| Crystal | Symmetry | Case | Theory | Remark | Result |
|---|---|---|---|---|---|
| tetragonal NaLaTi2O6 | #123 | biaxially strained by +2% in the (100) plane | HSE03 | - | calculated band gap 3.0 eV |
| orthorhombic Sr3Al2N4 | #52 | at 300 kelvin | r²SCAN | - | lattice thermal conductivity within one 100 nm grain (a) 2.0 W/(m K); lattice thermal conductivity within one 100 nm grain (b) 5.1 W/(m K); lattice thermal conductivity within one 100 nm grain (c) 1.9 W/(m K) |
| hexagonal YF3 | #176 | Y_i defect | r2SCAN with HSE06 band edges | - | zero phonon line (hole capture at charge +2) 7.87 eV; relaxation energy (hole capture at charge +2) 2.26 eV; mean phonon energy (hole capture at charge +2) 39 meV; lower bound on the Huang Rhys factor (hole capture at charge +2) 58.0; emission peak if radiative (hole capture at charge +2) 5.61 eV |
| monoclinic ScOI | #12 | - | HSE | - | calculated band gap 3.1 eV |
| Ti5Cr | Cmmm | - | rMS-RPBEl | - | density of states within about 0.2 eV of the Fermi level 1.163 states/eV per atom |
| orthorhombic YCo | #62 | - | r²SCAN | - | nearest neighbours (Co–Co) 2.23 Å; nearest neighbours (Y–Co) 2.89 Å |
| triclinic KVH2Cl8 | #2 | - | r2SCAN+rVV10 | - | hole density of states mass 5.1 m_e; effective density of valence states at 300 K 2.9e+20 per cm³; distance to the next valence band 0.06 eV |
| orthorhombic Ba2Y(CO3)2F3 | #60 | V_F defect, 4c (0, 0.1, 0.25) | r2SCAN with HSE06 band edges | further charges may be stable | emission width at 300 K (hole capture at charge 0) 0.65 eV |
| MgTiO3 (10-14) (R-3)/BaSnO3 (110) (Pm-3m) interface | - | - | r2SCAN+rVV10 with HSE06 band edges | - | valence offset (film less substrate) -0.178 eV; conduction offset (film less substrate) 2.50 eV |
| rhombohedral TlInICl | #160 | - | r2SCAN+rVV10 | - | energy above hull 86 meV/atom; cohesive energy 2.73 eV/atom; density 5.53 g/cm³; formation energy with spin-orbit coupling -0.743 eV/atom |
| SnVS4 | R3m | - | r2SCAN+D3(BJ) | - | density 4.129 g/cm³; mean distance to the nearest neighbour 2.487 Å; lattice constant a 3.407 Å; lattice constant c 35.76 Å; mean distance from the V site to its 6 nearest neighbours 2.427 Å |
| tetragonal Ti2Mo2Rh | #139 | - | BEEF-vdW | - | calculated band gap 0.0 eV |
| cubic V6AlGe | #200 | - | r²SCAN | - | nearest neighbours (V–V) 2.38 Å; nearest neighbours (V–Al) 2.66 Å; nearest neighbours (V–Ge) 2.66 Å |
| CuAl2-type CuIn2 | - | - | r²SCAN | - | density 8.327 g/cm³; mean distance to the nearest neighbour 2.758 Å; lattice constant a 6.676 Å; lattice constant c 5.247 Å; mean distance from the Cu site to its 10 nearest neighbours 2.785 Å |
| tetragonal FeAu2 | #139 | - | r²SCAN | - | colour CIELAB (L*) 83; colour CIELAB (a*) 2; colour CIELAB (b*) -1; colour CIELAB (C*) 2 |
| orthorhombic Ti3PdC | #74 | - | r²SCAN | - | wavelength (dip in reflectance) 540 nm; reflectance (dip in reflectance) 44 % |